DFT results

With r²SCAN+D4, we obtain for rhombohedral AgIF2 in R-3m, no. 166 a net moment of 0.00 μB/formula unit. With r²SCAN, we obtain for Ti3C2As in P63/mmc a net magnetic moment of 0.00 μB per formula unit. With HSE06, we obtain for trigonal FeSe2 in P-3m1, no. 164 (remark: not the ground state) a total magnetization per formula unit of 2.13 μ_B. With r²SCAN, we obtain for Co5Al in P-62m a total spin moment of 8.51 μB per formula unit. With MS-PBEl, we obtain for cubic Co2FeSi in Pm-3m, no. 221 (remark: another spin order may be lower) a net moment of 5.65 μB/formula unit. With r²SCAN, we obtain for tetragonal CrNbO4 in I41md, no. 109 a net moment of 0.00 μB/formula unit. With r²SCANh, we obtain for monoclinic In8GeSi7O28 in Cm, no. 8 a net magnetic moment of 0.00 μB/formula unit. With r²SCAN, we obtain for tetragonal Mn3Si5 in P-4n2, no. 118 a total spin moment of 1.00 μB per formula unit. With PBEsol, we obtain for trigonal Mn2STe in P3m1, no. 156 a total magnetization per formula unit of 0.00 μ_B. With r²SCAN+U, we obtain for triclinic Cs3Mn3V4O16 in P-1, no. 2 (remark: the magnetic order is undecided) a total magnetic moment per formula unit of 12.00 μB. With r²SCAN+rVV10, we obtain for ThIr3B2 in P6/mmm a magnetic moment per formula unit of 0.21 μB. Calculations on tetragonal GaSb2Te in P4/mmm, no. 123 with r²SCAN+rVV10 yield a total spin moment of 0.00 μB per formula unit.